Calculated properties

Q: What does r2SCANh give for monoclinic Be1 Cs1 H5 Si1 in C2/m?
A: The calculated band gap is 4.2 eV.

Task: estimate the r2SCAN+rVV10 result for LaTe2 in P4/nmm.
Answer: elastic constant (C11) 93.5 GPa, elastic constant (C12) 54.7 GPa, elastic constant (C13) 31.6 GPa, elastic constant (C33) 105 GPa, elastic constant (C44) 27.9 GPa and elastic constant (C66) 29.4 GPa

Task: estimate the r2SCAN+rVV10 result for monoclinic Ir1 Te12 V5 in Cm.
Answer: nearest neighbours (V–Te) 2.60 Å and nearest neighbours (Ir–Te) 2.61 Å

Task: estimate the DFT-r2SCAN result for Ga in dilute solid solution in monoclinic Se4 V3 in C2/m (remark: it replaces V; with a chemical potential of -1.92 eV for the replaced atom).
Answer: heat of solution from its element -0.45 eV

Q: What does DFT-r2SCAN give for Cu2NiO2 in C2/c?
A: The quadrupole coupling size (O) is 1.08 MHz and the highest NQR line (O) is 0.312 MHz.

Task: estimate the DFT-r2SCAN result for monoclinic C2 Si7 Sn1 in Cm.
Answer: volume 17 Å³/atom

Q: What does PBEsol on HSE06 bands + spin-orbit coupling give for hole transport in orthorhombic Ga1 In1 N2 in Pmc2$_{1}$?
A: The drift mobility at 300 K (a) is 200 cm²/(V s), the drift mobility at 300 K (b) is 52 cm²/(V s) and the drift mobility at 300 K (c) is 43 cm²/(V s).

Task: estimate the r2SCAN+SOC result for the Cu$_{\mathrm{Mg}}$ defect (10-fold site) in monoclinic Al3 Ba1 Mg9 in C2/m (site fraction 1/36) (remark: doubtful).
Answer: density of states within about 0.4 eV of the Fermi level 0.386 states/eV per atom

Task: estimate the DFT-r2SCAN result for cubic Ag1 Eu1 H6 Ir1 in F$\bar{4}$3m.
Answer: vibrational free energy (50 K) 139 meV/atom, vibrational free energy (100 K) 136 meV/atom, vibrational free energy (200 K) 124 meV/atom, vibrational free energy (298 K) 106 meV/atom, vibrational free energy (600 K) 27 meV/atom and vibrational free energy (1000 K) -122 meV/atom

Q: What does DFT-PBEsol give for monoclinic Cd1 Mg2 Se4 Zn1 in Cm (-0.8% isotropic strain within the (001) plane)?
A: The energy relative to the unstrained cell is 0.687 meV/atom and the mean in-plane stress, positive in tension is -0.539 GPa.

Task: estimate the DFT-r2SCAN result for the (001) monoclinic Ag1 Cr2 S4 surface in C2/m (film thickness 10.5 Å).
Answer: density of states within about 0.2 eV of the Fermi level 0.256 states/eV per atom, spin polarisation near the Fermi level 51.47 % and largest spin moment on one atom 2.915 μB

Q: What does DFT-r2SCAN give for orthorhombic Au1 Ga2 Zn6 in Immm?
A: The formation energy is 0.0 eV/atom.

Task: estimate the DFT-HSE06 result for N on O's site in Al3O3N in R-3m.
Answer: transition level above valence band (+2/+1) 0.30 eV, transition level below conduction band (+2/+1) 5.56 eV, transition level above valence band (+1/0) 1.03 eV, transition level below conduction band (+1/0) 4.82 eV, transition level above valence band (0/-1) 1.47 eV and transition level below conduction band (0/-1) 4.38 eV

Task: estimate the DFT-HSE06 result for orthorhombic Mn1 O5 Ti2 in Cmcm.
Answer: calculated band gap 2.8 eV

Q: What does r2SCAN with HSE06 band edges give for interstitial Ti in Sr6TiO8 in Fm-3m (in the growth that favours it most) (remark: further charges may be stable)?
A: The formation energy with Fermi level at valence band top (charge +4) is -12.92 eV, the formation energy with Fermi level at valence band top (charge +3) is -10.55 eV and the formation energy with Fermi level at valence band top (charge +2) is -6.89 eV.

Q: What does DFT-r2SCAN give for orthorhombic Ag1 Ba4 O1 in Cmcm?
A: The magnetisation is 0.021 T and the spin polarisation at Fermi level is -2 %.